First-principles data

Cr$_{3}$B$_{2}$(100) surface in #127, outermost layer a half-occupied layer of Cr, subsurface B | DFT-r2SCAN | Cr surface-atom displacement along the outward normal, referenced to the slab center 0.22 angstrom
ZrSSe/WSi$_{2}$N$_{4}$ vdW heterojunction | r2SCAN+rVV10 with HSE06 band edges (remark: this method failed a lab check: barrier for holes) | hole barrier from the bottom layer into the top layer 0.651 eV
Ca4O3 in P4/nmm | DFT-r2SCAN | volume per atom 17.2 Å³/atom
TiRhGe in #189 | LAK (remark: doubtful: it includes the strain energy of another functional's geometry) | formation energy -0.74 eV per atom
Ba$_{3}$Sr$_{3}$Ca in #176 | DFT-r2SCAN | modulus of elasticity in shear 7.3 GPa | Young's modulus 17.9 GPa | Poisson's ratio σ 0.23 | crystal density 2.91 g/cm³ | bulk modulus (K) 10.9 GPa | Ranganathan–Ostoja-Starzewski anisotropy index 0.31
RbY$_{3}$F$_{10}$ in #186 | DFT-r2SCAN | n(Rb 4p) per atom summed over filled states 6.0 | occupied Rb 4p band centre relative to the VBM -6.36 eV | n(Y 4d) per atom summed over filled states 0.9 | occupied Y 4d band centre relative to the VBM -2.13 eV | n(F 2p) per atom summed over filled states 5.6 | occupied F 2p band centre relative to the VBM -1.31 eV
Ta$_{4}$NiSi in #124 | DFT-r2SCAN | N_5d(E$_{F}$) of Ta in states/(eV·Ta atom) 0.82 | N_3d(E$_{F}$) of Ni in states/(eV·Ni atom) 0.41 | N_3p(E$_{F}$) of Si in states/(eV·Si atom) 0.042
CsPt$_{2}$Se$_{3}$ in #166, temperature: 300 K | r2SCAN+rVV10 | phonon thermal conductivity along the a axis 3.4 W/mK | lattice thermal conductivity along the b axis 3.4 W/mK | κ$_{ph}$ ∥ c 0.62 W/mK